First-principles data

With r2SCAN+rVV10, we obtain for C10H12N6O (C2/c) a Vzz(O) of 23.6 ×10²¹ V/m², a (Vxx − Vyy)/Vzz at the O site of 0.80, an O quadrupolar coupling magnitude of 14.6 MHz and a highest nuclear quadrupole resonance frequency of oxygen of 4.00 MHz.

Calculations on monoclinic Fe₂La₅ (C2/c) with r²SCAN yield a Vzz(Fe) of 3.78 ×10²¹ V/m² and a (Vxx − Vyy)/Vzz at the Fe site of 0.29.

Calculations on Ba3Ni2Sb4 (C2/m) with r2SCAN+rVV10 yield a Vzz(Ni) of 3.39 ×10²¹ V/m², a (Vxx − Vyy)/Vzz at the Ni site of 0.36, a Ni quadrupolar coupling magnitude of 13.3 MHz and a highest nuclear quadrupole resonance frequency of nickel of 6.79 MHz.

With r²SCAN, we obtain for orthorhombic FeNbSi (Cmcm) a Vzz(Si) of -1.71 ×10²¹ V/m² and a (Vxx − Vyy)/Vzz at the Si site of 0.63.

With r²SCAN, we obtain for orthorhombic NiPt₆Ta (Fmmm) a Vzz(Ta) of 11.0 ×10²¹ V/m², a Ta quadrupolar coupling magnitude of 845 MHz, a highest nuclear quadrupole resonance frequency of tantalum of 180 MHz and a Vzz(Ni) of -4.26 ×10²¹ V/m².

With r2SCAN+rVV10, we obtain for rhombohedral Ca₃Sc₃Te₈Y (R3̄m) a Vzz(Ca) of 0.33 ×10²¹ V/m², a (Vxx − Vyy)/Vzz at the Ca site of 0.43, a Ca quadrupolar coupling magnitude of 0.329 MHz, a highest nuclear quadrupole resonance frequency of calcium of 0.069 MHz, a Vzz(Y) of -0.25 ×10²¹ V/m² and a (Vxx − Vyy)/Vzz at the Y site of 0.00.

With r²SCAN, we obtain for Zr2Ni4InAl (P-3m1) a Vzz(Zr) of -5.25 ×10²¹ V/m², a (Vxx − Vyy)/Vzz at the Zr site of 0.00, a Zr quadrupolar coupling magnitude of 22.4 MHz, a highest nuclear quadrupole resonance frequency of zirconium of 6.71 MHz, a Vzz(In) of 18.9 ×10²¹ V/m² and a (Vxx − Vyy)/Vzz at the In site of 0.00.

Calculations on Y3VPd12 (P4/mmm) with r²SCAN yield a Vzz(V) of -1.09 ×10²¹ V/m², a (Vxx − Vyy)/Vzz at the V site of 0.00, a V quadrupolar coupling magnitude of 1.36 MHz and a highest nuclear quadrupole resonance frequency of vanadium of 0.292 MHz.

With r²SCAN, we obtain for orthorhombic Mg₅PtRh₂ (Pbam) a Vzz(Rh) of 1.02 ×10²¹ V/m².

Calculations on monoclinic Ba₂GaPd₆Zn (C2/m) with r²SCAN yield a Vzz(Ba) of -0.92 ×10²¹ V/m², a (Vxx − Vyy)/Vzz at the Ba site of 0.82, a Ba quadrupolar coupling magnitude of 5.25 MHz, a highest nuclear quadrupole resonance frequency of barium of 2.91 MHz, a Vzz(Zn) of -8.93 ×10²¹ V/m² and a (Vxx − Vyy)/Vzz at the Zn site of 0.17.

With r2SCAN+rVV10, we obtain for Ba2MgZnSb4 (I-4m2) a Vzz(Ba) of -0.70 ×10²¹ V/m², a (Vxx − Vyy)/Vzz at the Ba site of 0.94, a Ba quadrupolar coupling magnitude of 3.98 MHz, a highest nuclear quadrupole resonance frequency of barium of 2.26 MHz, a Vzz(Mg) of -0.38 ×10²¹ V/m² and a (Vxx − Vyy)/Vzz at the Mg site of 0.00.

With r²SCAN, we obtain for orthorhombic rubidium molybdate (Pnma) a Vzz(Mo) of -1.71 ×10²¹ V/m², a (Vxx − Vyy)/Vzz at the Mo site of 0.81, a Mo quadrupolar coupling magnitude of 0.907 MHz and a highest nuclear quadrupole resonance frequency of molybdenum of 0.247 MHz.

Calculations on orthorhombic F₄K₂OTe (Cmcm) with r²SCAN yield a Vzz(Te) of -83.9 ×10²¹ V/m², a (Vxx − Vyy)/Vzz at the Te site of 0.01, a Vzz(O) of 12.6 ×10²¹ V/m², a (Vxx − Vyy)/Vzz at the O site of 0.05, an O quadrupolar coupling magnitude of 7.79 MHz and a highest nuclear quadrupole resonance frequency of oxygen of 2.34 MHz.

Calculations on MgNb2Rh3Sb3 (Cc) with r²SCAN yield a Vzz(Mg) of -0.27 ×10²¹ V/m², a (Vxx − Vyy)/Vzz at the Mg site of 0.63, a Mg quadrupolar coupling magnitude of 1.31 MHz and a highest nuclear quadrupole resonance frequency of magnesium of 0.369 MHz.

With r2SCAN+rVV10, we obtain for hexagonal AgAsBa (P6̄m2) a Vzz(Ba) of -5.31 ×10²¹ V/m², a (Vxx − Vyy)/Vzz at the Ba site of 0.00, a Ba quadrupolar coupling magnitude of 30.3 MHz, a highest nuclear quadrupole resonance frequency of barium of 15.1 MHz, a Vzz(Ag) of 22.2 ×10²¹ V/m² and a (Vxx − Vyy)/Vzz at the Ag site of 0.00.

Calculations on monoclinic C₄La₃Ni (C2/m) with r²SCAN yield a Vzz(Ni) of -5.05 ×10²¹ V/m², a (Vxx − Vyy)/Vzz at the Ni site of 0.34, a Ni quadrupolar coupling magnitude of 19.8 MHz and a highest nuclear quadrupole resonance frequency of nickel of 10.1 MHz.